Simulation summary

Q: What does MACE-MPA-0 (machine-learned potential) give for Ba2FeTaO6 (barium iron tantalate) (space group #123) (remark: not the ground state)?
A: The unit-cell volume is 139.4 Å³ and the number of formula units Z is 1.

Q: What does r²SCAN give for MgNb2O6 (magnesium niobate) (space group #12)?
A: The unit cell volume (Z = 2) is 223.0 Å³ and the volume per atom is 12.39 Å³.

Task: estimate the PBE result for Ce2CoRh3 (space group #166).
Answer: cell volume (hexagonal axes, 18 atoms) 310.9 Å³

Task: estimate the r²SCAN result for BN2Na2Rb (space group #139).
Answer: unit-cell volume (Z = 2) 188.8 Å³ and volume per atom 15.73 Å³

Q: What does BLYP give for As2Mn2Sr (space group #164)?
A: The unit cell volume is 119.1 Å³ and the number of atoms in the cell is 5.

Task: estimate the r2SCAN+U result for NiO4Rb3 (space group #12).
Answer: unit cell volume 650.6 Å³ and number of formula units Z 4

Task: estimate the PET-OMat-S (machine-learned potential) result for rock-salt iron(II) oxide.
Answer: conventional cell volume (8 atoms) 84.74 Å³

Task: estimate the PET-OMAD-S (machine-learned potential) result for Au2CuSn3 (space group P-3m1).
Answer: volume of the conventional unit cell 252.2 Å³ and number of formula units Z 2

Task: estimate the HSEsol result for Al2As3Ga2P (space group #25).
Answer: cell volume V 174.1 Å³ and number of formula units Z 1

Q: What does PET-OMAD-S (machine-learned potential) give for AsBGaSb (space group #9)?
A: The unit cell volume (16 atoms) is 317.7 Å³.

Q: What does r²SCAN give for C4HfZr3 (space group #221)?
A: The cell volume V is 103.4 Å³ and the number of formula units Z is 1.

Task: estimate the LDA result for CuO2Sn (space group #99).
Answer: conventional cell volume (Z = 1) 58.23 Å³

Task: estimate the LDA result for MgTe2Zn (space group #115).
Answer: unit cell volume 240.5 Å³ and number of atoms in the cell 8

Q: What does r2SCAN+rVV10 give for AgF4H2 (space group #70)?
A: The unit cell volume is 602.0 Å³ and the number of atoms in the cell is 56.

Task: estimate the PBEsol result for Cu3Au-type Pt3Ti.
Answer: cell volume V (Z = 1) 59.24 Å³ and volume per atom 14.81 Å³

Task: estimate the PBEsol result for Ba2Ge2MgZn (space group #12).
Answer: unit-cell volume 676.8 Å³ and number of formula units Z 4

Task: estimate the PET-OMat-S (machine-learned potential) result for CdPb2Pd3Y3 (space group #38).
Answer: cell volume (Z = 2) 408.7 Å³ and volume per atom 22.71 Å³

Task: estimate the r²SCAN result for CaSi2Sr2 (space group #71).
Answer: unit cell volume (10 atoms) 293.8 Å³

Task: estimate the r²SCAN result for AlInTi3Zn (space group #139).
Answer: volume of the conventional unit cell (Z = 4) 401.0 Å³

Task: estimate the LAK result for orthorhombic dicalcium silicide.
Answer: volume of the conventional unit cell (12 atoms) 328.6 Å³ and volume per atom 27.38 Å³

Q: What does r²SCAN give for AuGaTi2 (space group #123)?
A: The unit cell volume (Z = 1) is 65.08 Å³.

Task: estimate the r²SCAN result for Au2PtSc3 (space group #123).
Answer: unit cell volume 112.9 Å³ and number of atoms in the cell 6

Q: What does r²SCAN give for VOF3 (vanadium oxytrifluoride) (space group #76)?
A: The volume of the unit cell is 246.4 Å³, the number of atoms in the cell is 20 and the volume per atom is 12.32 Å³.

Q: What does PBEsol give for Cu2InSSe2 (space group #9)?
A: The unit cell volume is 511.8 Å³ and the number of atoms in the cell is 24.